With RPBE, we obtain for L10 PdFe a cell volume of 28.57 Å³ and a number of formula units Z of 1. Calculations on K3AlP2 (space group Ibam, No. 72) with DFT-PBEsol yield a cell volume (24 atoms) of 680.8 Å³. Calculations on PbCuO2 (space group Pmma) with DFT (r2SCAN) yield a cell volume (Z = 2) of 122.5 Å³ and a volume per atom of 15.31 Å³. Calculations on LuAsO4 (space group I41/a) with DFT (r2SCAN) yield a cell volume of 268.8 Å³ and a number of atoms in the cell of 24. With r2SCAN+D4, we obtain for LuSeI (space group Pmmn, No. 59) a cell volume (6 atoms) of 205.4 Å³. With DFT (r2SCAN), we obtain for HfAuAl (space group F-43m) a cell volume (Z = 4) of 244.2 Å³. Calculations on Nb5CoZn4 (space group P4/mmm, No. 123) with DFT (r2SCAN) yield a cell volume of 156.1 Å³ and a number of formula units Z of 1. With DFT (LDA), we obtain for SnPb3Se2Te2 (space group Pm, No. 6) a cell volume (Z = 1) of 242.1 Å³. Calculations on murdochite-type Ni6MnO8 with r2SCAN+U yield a cell volume (60 atoms) of 578.4 Å³. With revPBE+D3, we obtain for Ga4SbP3 (space group P-43m, No. 215) a cell volume (8 atoms) of 183.0 Å³. Calculations on ZnTe with DFT-PBEsol yield a cell volume of 221.9 Å³ and a number of formula units Z of 4. Calculations on Al4Hf3S12 (space group C2/m, No. 12) with r2SCAN+rVV10 yield a cell volume of 850.1 Å³, a number of formula units Z of 2 and a volume per atom of 22.37 Å³. With hybrid DFT (HSE06), we obtain for ZrRu2Ge2 (space group I4/mmm, No. 139) a cell volume of 164.3 Å³ and a number of atoms in the cell of 10. With DFT-PBEsol, we obtain for ZnGa2Po4 (space group Aem2, No. 39) a cell volume of 905.5 Å³ and a number of formula units Z of 4. With DFT (r2SCAN), we obtain for Ru2Ga2Al (space group I4/mmm) a cell volume of 136.9 Å³ and a number of formula units Z of 2. Calculations on FeRuO(PO4) (space group C2/c, No. 15) with r2SCAN+U yield a cell volume of 363.2 Å³ and a number of atoms in the cell of 32.